compound; symmetry; method; result; measured
monoclinic InGaBr4; No. 13; r2SCAN+rVV10 shifted to the HSE06 gap; "long-wavelength refractive index 1.99; high-frequency dielectric constant 3.94; n at 589 nm 2.06; long-wavelength birefringence 0.034; birefringence value (Δn) at λ = 589 nm 0.039; Abbe number 19"; -
Fr2Rb3IO6; C2/m; r2SCAN shifted to the HSE06 gap; "long-wavelength refractive index 1.78; high-frequency dielectric constant 3.16; n at 589 nm 1.81; long-wavelength birefringence 0.023; birefringence value (Δn) at λ = 589 nm 0.028; Abbe number 33"; -
monoclinic Ba4Au2AsP; No. 10; r2SCAN+rVV10 shifted to the HSE06 gap; "long-wavelength refractive index 3.14; high-frequency dielectric constant 9.83; n at 589 nm 4.21; long-wavelength birefringence 0.187; birefringence value (Δn) at λ = 589 nm 0.046; E_onset (direct absorption, α = 1/μm) 1.13 eV"; -
triclinic Cu2PdO4; No. 2; r2SCAN shifted to the HSE06 gap; "long-wavelength refractive index 3.53; high-frequency dielectric constant 12.4; n at 589 nm 4.77; long-wavelength birefringence 0.220; birefringence value (Δn) at λ = 589 nm 2.238; E_onset (direct absorption, α = 1/μm) 1.57 eV"; -
monoclinic YScSi2O7; No. 5; r2SCAN shifted to the HSE06 gap; "long-wavelength refractive index 1.74; high-frequency dielectric constant 3.02; n at 589 nm 1.76; long-wavelength birefringence 0.056; birefringence value (Δn) at λ = 589 nm 0.059; Abbe number 59"; -
C14H15N3O4S; P-1; r2SCAN+rVV10 shifted to the HSE06 gap; "long-wavelength refractive index 1.82; high-frequency dielectric constant 3.33; n at 589 nm 1.90; long-wavelength birefringence 0.133; birefringence value (Δn) at λ = 589 nm 0.157; Abbe number 13"; -
orthorhombic RaY2NiO5; No. 71; r2SCAN+U shifted to the HSE06 gap; "long-wavelength refractive index 2.03; high-frequency dielectric constant 4.11; n at 589 nm 2.07; long-wavelength birefringence 0.037; birefringence value (Δn) at λ = 589 nm 0.041; Abbe number 37"; -
Cs2KAlH6; Fm-3m; r2SCAN shifted to the HSE06 gap; "long-wavelength refractive index 1.80; high-frequency dielectric constant 3.23; n at 589 nm 1.84; Abbe number 25; E_onset (direct absorption, α = 1/μm) 4.90 eV; calculated absorption threshold measured from the band-gap energy 0.95 eV"; -
orthorhombic LiBaAuSe2; No. 67; r2SCAN+rVV10 shifted to the HSE06 gap; "long-wavelength refractive index 2.60; high-frequency dielectric constant 6.76; n at 589 nm 2.90; long-wavelength birefringence 0.124; birefringence value (Δn) at λ = 589 nm 0.189; E_onset (direct absorption, α = 1/μm) 1.97 eV"; -
C22H25NO5S; P1; r2SCAN+rVV10 shifted to the HSE06 gap; "long-wavelength refractive index 1.71; high-frequency dielectric constant 2.92; n at 589 nm 1.74; long-wavelength birefringence 0.150; birefringence value (Δn) at λ = 589 nm 0.170; Abbe number 29"; -
orthorhombic KIO2F2; No. 29; r2SCAN shifted to the HSE06 gap; "long-wavelength refractive index 1.68; high-frequency dielectric constant 2.84; n at 589 nm 1.71; long-wavelength birefringence 0.025; birefringence value (Δn) at λ = 589 nm 0.031; Abbe number 35"; refractive index 1.597 (at 1064 nm, greatest principal value)
C22H28Br2N4O2PdS2; P-1; r2SCAN+rVV10 shifted to the HSE06 gap; "long-wavelength refractive index 1.85; high-frequency dielectric constant 3.43; n at 589 nm 1.92; long-wavelength birefringence 0.332; birefringence value (Δn) at λ = 589 nm 0.388; Abbe number 16"; -
tetragonal Cs2RbSeF; No. 123; r2SCAN+rVV10 shifted to the HSE06 gap; "long-wavelength refractive index 1.90; high-frequency dielectric constant 3.60; n at 589 nm 2.00; long-wavelength birefringence 0.014; birefringence value (Δn) at λ = 589 nm 0.029; Abbe number 11"; -
monoclinic Ag2In2SnS6; No. 12; r2SCAN shifted to the HSE06 gap; "long-wavelength refractive index 2.77; high-frequency dielectric constant 7.65; n at 589 nm 3.15; long-wavelength birefringence 0.082; birefringence value (Δn) at λ = 589 nm 0.258; E_onset (direct absorption, α = 1/μm) 1.88 eV"; -
triclinic C15H10BF2NO; No. 2; r2SCAN+rVV10 shifted to the HSE06 gap; "long-wavelength refractive index 1.95; high-frequency dielectric constant 3.80; n at 589 nm 2.09; long-wavelength birefringence 0.741; birefringence value (Δn) at λ = 589 nm 0.968; Abbe number 6.6"; -
rhombohedral NaLi2SbBr6; No. 146; r2SCAN shifted to the HSE06 gap with spin–orbit coupling; "long-wavelength refractive index 2.09; high-frequency dielectric constant 4.35; n at 589 nm 2.21; long-wavelength birefringence 0.029; birefringence value (Δn) at λ = 589 nm 0.037; Abbe number 11"; -
orthorhombic K3TaS4; No. 62; r2SCAN+rVV10 shifted to the HSE06 gap; "long-wavelength refractive index 2.02; high-frequency dielectric constant 4.10; n at 589 nm 2.12; long-wavelength birefringence 0.023; birefringence value (Δn) at λ = 589 nm 0.028; Abbe number 14"; -
TlMgAlCl6; P312; r2SCAN shifted to the HSE06 gap with spin–orbit coupling; "long-wavelength refractive index 1.78; high-frequency dielectric constant 3.15; n at 589 nm 1.81; long-wavelength birefringence 0.032; birefringence value (Δn) at λ = 589 nm 0.036; Abbe number 33"; -
monoclinic CsAg2Br2F; No. 11; r2SCAN+rVV10 shifted to the HSE06 gap; "long-wavelength refractive index 1.94; high-frequency dielectric constant 3.75; n at 589 nm 1.99; long-wavelength birefringence 0.089; birefringence value (Δn) at λ = 589 nm 0.106; Abbe number 23"; -
monoclinic BaAcF5; No. 15; r2SCAN shifted to the HSE06 gap; "long-wavelength refractive index 1.55; high-frequency dielectric constant 2.40; n at 589 nm 1.56; long-wavelength birefringence 0.016; birefringence value (Δn) at λ = 589 nm 0.016; Abbe number 94"; -
K2SrZn2O4; C2/m; r2SCAN shifted to the HSE06 gap; "long-wavelength refractive index 1.76; high-frequency dielectric constant 3.08; n at 589 nm 1.80; long-wavelength birefringence 0.100; birefringence value (Δn) at λ = 589 nm 0.111; Abbe number 25"; -
tetragonal GdHoCu2O2S2; No. 99; r2SCAN shifted to the HSE06 gap; "long-wavelength refractive index 2.51; high-frequency dielectric constant 6.28; n at 589 nm 2.65; long-wavelength birefringence 0.099; birefringence value (Δn) at λ = 589 nm 0.133; E_onset (direct absorption, α = 1/μm) 2.75 eV"; -
β-NH4LiSO4; No. 33; r2SCAN shifted to the HSE06 gap; "long-wavelength refractive index 1.51; high-frequency dielectric constant 2.29; n at 589 nm 1.52; long-wavelength birefringence 0.016; birefringence value (Δn) at λ = 589 nm 0.017; Abbe number 85"; refractive index 1.437 (at 589 nm, only one index listed), size of the birefringence 0.002 (single crystal, at 589 nm)
monoclinic Ca2Ni3O8; No. 12; r2SCAN+U shifted to the HSE06 gap; "long-wavelength refractive index 2.51; high-frequency dielectric constant 6.31; n at 589 nm 2.76; long-wavelength birefringence 0.280; birefringence value (Δn) at λ = 589 nm 0.364; E_onset (direct absorption, α = 1/μm) 2.71 eV"; -